Calculated properties

Nb2Se2ICl (Imm2); r²SCAN+rVV10; cell volume 580.6 Å³; number of formula units Z 4; volume per atom 24.19 Å³
Pd4NiAgIn6 (I4/mmm); SevenNet-0 (machine-learned potential); cell volume (Z = 2) 433.7 Å³
Ir2Ag5 (C2/m); HSE06; cell volume (14 atoms) 234.3 Å³
KCdCl2Br (P4/mmm); HSE06; cell volume 150.1 Å³; number of formula units Z 1